First-principles data

C10H10Br4Cl2N2O2U (P-1)
functional: r2SCAN shifted to the HSE06 gap + spin-orbit coupling
E_onset (direct absorption, α = 1/μm): 3.54 eV
calculated energy difference ΔE (absorption onset minus band gap): 0.04 eV
E_onset (direct absorption, α = 10/μm): 4.47 eV
α_direct at λ = 589 nm: 0.00 per μm
ideal PCE at 0.5 μm absorber thickness (direct transitions only): 1.0 %

GdY3Fe4O12 (Pm)
functional: r2SCAN+U shifted to the HSE06 gap
E_onset (direct absorption, α = 1/μm): 3.73 eV
calculated energy difference ΔE (absorption onset minus band gap): 0.08 eV
E_onset (direct absorption, α = 10/μm): 3.94 eV
α_direct at λ = 589 nm: 0.00 per μm
ideal PCE at 0.5 μm absorber thickness (direct transitions only): 0.5 %

CrV3O9 (C2/c)
functional: r2SCAN+U shifted to the HSE06 gap
E_onset (direct absorption, α = 1/μm): 3.32 eV
calculated energy difference ΔE (absorption onset minus band gap): 0.18 eV
E_onset (direct absorption, α = 10/μm): 3.56 eV
α_direct at λ = 589 nm: 0.00 per μm
ideal PCE at 0.5 μm absorber thickness (direct transitions only): 2.0 %

Rb2HfIBr5 (I4mm)
functional: r2SCAN+rVV10 shifted to the HSE06 gap
E_onset (direct absorption, α = 1/μm): 3.71 eV
calculated energy difference ΔE (absorption onset minus band gap): 0.02 eV
E_onset (direct absorption, α = 10/μm): 4.07 eV
α_direct at λ = 589 nm: 0.00 per μm
ideal PCE at 0.5 μm absorber thickness (direct transitions only): 0.5 %